DFT results

| compound | space group | functional | result |
|---|---|---|---|
| ordered CuIn0.5Al0.5Se2 | I-4 | HISS | cell volume V (16 atoms) 369.5 Å³ |
| Ca2RhPt3As4 | P-4m2 | DFT (r2SCAN) | volume of the conventional unit cell (Z = 1) 189.2 Å³ |
| Cd2Ga3P3Se2 | Imm2 | r²SCAN+rVV10 | cell volume (20 atoms) 458.6 Å³ |
| NaIrS2 | R-3m | r²SCAN+rVV10 | volume of the unit cell (hexagonal axes, 12 atoms) 209.9 Å³ |
| L10 CoPt | P4/mmm | DFT (r2SCAN) | cell volume (2 atoms) 26.86 Å³ |
| ilmenite AgBiO3 | - | DFT (r2SCAN) | volume of the conventional unit cell (hexagonal axes, 30 atoms) 441.6 Å³ |
| PdPt2Sb2 | R-3m | r²SCAN+rVV10 | conventional cell volume (hexagonal axes, Z = 3) 295.2 Å³; volume per atom 19.68 Å³ |
| In2Ga2Sn3 | P-1 | DFT-PBEsol | unit-cell volume 173.7 Å³; number of atoms in the cell 7 |
| MoP | P-6m2 | SCAN | unit cell volume (2 atoms) 28.62 Å³ |
| HfV2SnS8 | P2/m | rVV10 | cell volume V (12 atoms) 247.6 Å³ |
| LiAgB2H8 | P3m1 | PET-MAD-S 1.6 (machine-learned potential) | unit cell volume (12 atoms) 119.6 Å³; volume per atom 9.969 Å³ |
| Ag3HgCl6 | P21/c | r²SCAN+rVV10 | volume of the unit cell (Z = 2) 457.0 Å³; volume per atom 22.85 Å³ |
| MnFe2Si | Fm-3m | BEEF-vdW | volume of the unit cell (Z = 4) 174.8 Å³; volume per atom 10.92 Å³ |
| C12H25NO5 | P1 | r²SCAN+rVV10 | unit-cell volume (Z = 1) 338.0 Å³ |
| Mg2Hg2ZnS5 | I-4m2 | DFT (r2SCAN) | unit cell volume 465.2 Å³; number of formula units Z 2 |
| TiZnGe | P-6m2 | DFT (LDA) | unit cell volume 43.13 Å³; number of formula units Z 1; volume per atom 14.38 Å³ |
| Nb4B2SnP | P-6m2 | DFT-PBEsol | unit cell volume (8 atoms) 119.7 Å³ |
| ordered W0.5Mo0.5O3 | P4cc | DFT-PBEsol | cell volume 215.6 Å³; number of atoms in the cell 16 |
| Na2CdPaSe4 | P2/m | r²SCAN+rVV10 | volume of the conventional unit cell (Z = 1) 201.5 Å³ |
| NbMnNiIr | Pmmm | DFT (r2SCAN) | unit cell volume 55.28 Å³; number of formula units Z 1; volume per atom 13.82 Å³ |
| RaSrHf2O6 | Pmma | DFT (r2SCAN) | cell volume V (Z = 2) 288.6 Å³ |
| LiNbO3 | P21/c | DFT-PBEsol | volume of the conventional unit cell (Z = 8) 477.4 Å³ |
| Hf6CoRu5 | Immm | DFT (r2SCAN) | unit cell volume (24 atoms) 402.0 Å³ |
| ordered Hf0.5Zr0.5C | P4/mmm | SevenNet-0 (machine-learned potential) | conventional cell volume (4 atoms) 51.49 Å³ |